{"compound": "calcium sulphate (CaSO4)", "space_group": "P6_422, No. 181", "method": "r2SCAN meta-GGA", "max. EO coefficient r_ij [pm/V]": 0.14, "(n³r)_max [pm/V]": 0.50, "maximum n³r/ε with ε along the applied field [pm/V]": 0.10}
{"compound": "CAs2O5", "space_group": "P1, No. 1", "method": "r2SCAN and r2SCAN+rVV10", "max. EO coefficient r_ij [pm/V]": 11.1, "(n³r)_max [pm/V]": 65.0, "maximum n³r/ε with ε along the applied field [pm/V]": 8.79}
{"compound": "SrCl2·6H2O", "space_group": "P321", "method": "r2SCAN and r2SCAN+rVV10", "max. EO coefficient r_ij [pm/V]": 1.18, "(n³r)_max [pm/V]": 4.37, "maximum n³r/ε with ε along the applied field [pm/V]": 0.84}
{"compound": "ZnInGaSe4", "space_group": "I-4, No. 82", "method": "r2SCAN and r2SCAN+rVV10", "max. EO coefficient r_ij [pm/V]": 4.18, "(n³r)_max [pm/V]": 76.3, "maximum n³r/ε with ε along the applied field [pm/V]": 7.46}
{"compound": "MgCdTeSe", "space_group": "Cc, No. 9", "method": "r2SCAN and r2SCAN+rVV10", "max. EO coefficient r_ij [pm/V]": 3.43, "(n³r)_max [pm/V]": 46.1, "maximum n³r/ε with ε along the applied field [pm/V]": 5.43}
{"compound": "BaGa2SiS6", "space_group": "P1, No. 1", "method": "r2SCAN meta-GGA", "max. EO coefficient r_ij [pm/V]": 4.47, "(n³r)_max [pm/V]": 50.0, "maximum n³r/ε with ε along the applied field [pm/V]": 4.53}